Computed values

monoclinic Np₂MnNa₃Se₆ (C2/m, no. 12) by r2SCAN+rVV10 -> manganese 3d occupation number per atom 5.3, centroid of the occupied Mn 3d PDOS (E_VBM = 0) -3.38 eV, neptunium 6d occupation number per atom 2.2, neptunium 5f occupation number per atom 4.1, centroid of the occupied Np 5f PDOS (E_VBM = 0) -0.93 eV, selenium 4p occupation number per atom 4.8
trigonal CaSr₂Te₃ (P3̄m1, no. 164), at a temperature of 300 K by r2SCAN+rVV10 -> frequency ω at which the normalized cumulative κL of 100 nm grains reaches 50% 64 1/cm, frequency ω at which the normalized cumulative κL of 100 nm grains reaches 90% 96 1/cm
alpha-Cu₂As₂O₇ by DFT (r2SCAN) -> minimum As–O interatomic distance 1.65 angstrom, minimum Cu–O interatomic distance 1.91 angstrom
orthorhombic Ga₄Ag₂YCa (Amm2, no. 38) by r2SCAN+SOC -> cell volume per atom 19.6 Å³/atom
orthorhombic TbLiO₂ (Pnma, no. 62) by DFT (r2SCAN) -> me* 1.10 m_0
Pb0.5Y0.5Te (Fm-3m), random alloy by r2SCAN+rVV10 (remark: The cell didn't keep the structure that is given, since its atoms moved up to 2.0 Å from their sites, so its values are those of a distorted form) -> heat of mixing -2.5 meV per atom, solid-solution interaction parameter W -0.020 eV per shared site, volumetric mass density 6.76 g/cm³, relative volume deviation from Vegard's law 7.9 %
Cr3Mo3Si2 (R-3), +1% uniaxial strain along [1-100] by DFT (r2SCAN) -> cell volume per atom 13.1 Å³/atom
amorphous In56Si26Ga10W8 oxide by r2SCAN+rVV10 (remark: a learned potential made the glass) -> gravimetric density 5.487 g/cm³, tensile modulus 82.612 GPa, mean number of nearest neighbours around a cation 5.028, bond length averaged over all bonds 1.993 angstrom, formation energy -2.170 eV atom⁻¹
monoclinic AgNCO (P2₁/m, no. 11), +2% (001) biaxial strain by PET-MAD-S 1.6+D3(BJ) (machine-learned potential) -> strain energy 1.063 meV per atom, ⟨σ∥⟩ (tension positive) 0.598 GPa
monoclinic HfCaNa₂Se₄ (P2/m, no. 10) by DFT (r2SCAN) -> mean Na Bader volume 9.7 Å³, mean Ca Bader volume 13.3 Å³, mean Hf Bader volume 13.7 Å³, mean Se Bader volume 37.3 Å³
SmAuBi2 (P4/nmm) by r2SCAN+rVV10 -> unscreened Drude ħω_p 4.83 eV, unscreened plasma energy (minimum over polarisation directions) 3.44 eV, position of the lowest plasmon resonance 13.01 eV, plasmonic FOM (−Re ε/Im ε) at 633 nm 0.22, solar absorptivity of the opaque material 35 %, visible transmittance T_vis at a film thickness of 10 nm 17 %
tetragonal TiHfO₄ (I4₁md, no. 109), uniaxial strain ∥ [001]: +3.6%, transverse dimensions constant by DFT (r2SCAN) (remark: without LO-TO splitting) -> top zone-centre optical mode 781 1/cm
orthorhombic Al₃Ca₄Ge (Pmm2, no. 25) by DFT (r2SCAN) -> imaginary part of the dielectric constant due to interband transitions at 0.5 eV 15, imaginary part of the dielectric constant due to interband transitions at 0.75 eV 13, imaginary part of the dielectric constant due to interband transitions at 1 eV 17, imaginary part of the dielectric constant due to interband transitions at 1.25 eV 21, imaginary part of the dielectric constant due to interband transitions at 1.5 eV 17, imaginary part of the dielectric constant due to interband transitions at 2 eV 17
rhombohedral Rh₄ZrMgSc₂ (R3̄m, no. 166) by DFT (r2SCAN) -> elastic stiffness C11 237 GPa, elastic stiffness C12 109 GPa, elastic stiffness C13 109 GPa, elastic stiffness C33 240 GPa, elastic stiffness C44 65.6 GPa, elastic stiffness C14 2.8 GPa
Ag3TaF8 (C2/c) by r2SCAN shifted to the HSE06 gap -> direct optical absorption onset E_onset at 1 μm⁻¹ 4.98 eV, calculated absorption threshold measured from the band-gap energy 0.78 eV, direct optical absorption onset E_onset at 10 μm⁻¹ 5.46 eV, direct-transition absorption coefficient α(589 nm) 0.00 per μm, limiting efficiency of a 0.5-micrometre-thick solar cell based on the direct absorption spectrum 0.0 %
orthorhombic In₃Pt₄Mg₂ (Cmce, no. 64) by DFT (r2SCAN) -> density of electronic states at εF 0.31 per eV per atom